With r²SCAN, we obtain for tetragonal La10US16 (P-4) a magnetization of 0.057 T and a spin polarization at the Fermi level of 21 %. Calculations on electron transport in hexagonal BaSnGe3O9 (P-6c2) with HSE06+SOC yield a S at carrier concentration 1e+18 cm⁻³ and T = 600 K of -461 uV/K, a S at carrier concentration 1e+19 cm⁻³ and T = 600 K of -266 uV/K and a S at carrier concentration 1e+20 cm⁻³ and T = 600 K of -101 uV/K. Calculations on a random solid solution of SrSixGe1−xO3 (x = 0.75) (C2/c) with HSE yield a bandgap calculated with spin–orbit coupling (SOC) of 5.93 eV, a calculated minimum direct band gap of 6.07 eV and a calculated bandgap bowing coefficient b of 1.09 eV. With r²SCAN, we obtain for orthorhombic CaPbO3 (Pnma) a stiffness matrix element C11 of 246 GPa, a stiffness matrix element C12 of 86.2 GPa, a stiffness matrix element C13 of 100 GPa, a stiffness matrix element C22 of 195 GPa, a stiffness matrix element C23 of 81.8 GPa and a stiffness matrix element C33 of 199 GPa. Calculations on orthorhombic Al4GaNP4 (Imm2) (under uniaxial strain of -2% in the [001] direction) with GFN1-xTB (tight binding) yield a total energy per atom referenced to zero strain of 1.561 meV/atom and a uniaxial stress σ (positive in tension) of -1.245 GPa. Calculations on monoclinic La4B2CI5 (C2/m) with HSE yield a calculated band gap of 0.00 eV. With r²SCAN, we obtain for ZrPdCuIn (F-43m) a bulk modulus K of 141 GPa. With r²SCAN+rVV10, we obtain for tetragonal KAlSiS4 (I-4) an average second-order on-site IFC of K atoms of 48 N/m, an average second-order on-site IFC of Al atoms of 208 N/m, an average second-order on-site IFC of Si atoms of 293 N/m and an average second-order on-site IFC of S atoms of 158 N/m. Calculations on mobile holes (h⁺) in orthorhombic Ca3AlAs3 (Pnma) with HSE06+SOC yield a peak thermoelectric power factor per relaxation time at room temperature of 3.9 ×10¹⁰ W/(m K² s), a peak thermoelectric power factor per relaxation time at 600 K of 9.5 ×10¹⁰ W/(m K² s) and a peak thermoelectric power factor per relaxation time at 900 K of 15 ×10¹⁰ W/(m K² s). With r²SCAN, we obtain for tetragonal Mn2O2Se (I4/mmm) a V/N of 13.5 Å^3/atom. Calculations on a substitutional Se dopant neighboring a substitutional Se dopant in diamond cubic Si (Fd-3m) with r²SCAN yield a double donor level (1+/2+) above Ev of 0.41 eV and a donor level (0/1+) above Ev of 0.66 eV. Calculations on NiZn15 (P-6m2) with r²SCAN yield a nickel 3d density of states at the Fermi energy per eV per nickel atom of 0.27 and a zinc 3d density of states at the Fermi energy per eV per zinc atom of 0.004. With r²SCAN, we obtain for a-Al0.37Sr0.35Si0.28O1.158N0.204 (remark: a learned potential made the glass) a static dielectric constant ε0 of 9.312. Calculations on a Nb vacancy defect in cubic NbRhGe (F-43m) with r²SCAN with HSE06 band edges yield a ZPL position for hole capture by a center of charge 0 of 0.94 eV, an E_rel (h⁺ capture at q = 0) of 0.11 eV, a vertical emission energy for radiative hole capture by the 0 state of 0.83 eV and a free-to-bound emission linewidth at room temperature (hole capture in charge state 0) of 0.18 eV. Calculations on SnNbO3 (P2/c) with r²SCAN+rVV10 yield a magnetic moment per atom of 0.00 Bohr magnetons per atom. Calculations on a self-localized hole in monoclinic NaVO2F2 (P2_1) with r²SCAN yield a trapping energy E_trap of 0.88 eV, a level position above the VBM of 2.15 eV, a distortion energy E_dist of 1.27 eV and a hopping barrier of 0.18 eV.